ZnP₂S₆ (space group C2/c), indium atom occupying a zinc lattice site, at the allowed chemical potentials that minimize its formation energy by r2SCAN with HSE06 band edges (remark: further charges may be stable) → formation energy with Fermi level in mid gap 0.81 eV
Mg2CdZnS4 (space group I-42m), Al on Mg's site, in the growth that favours it most by r2SCAN with HSE06 band edges → formation energy with Fermi level at valence band top (charge +1) -2.26 eV, formation energy with Fermi level at valence band top (charge 0) 1.14 eV, formation energy with Fermi level at valence band top (charge -1) 5.35 eV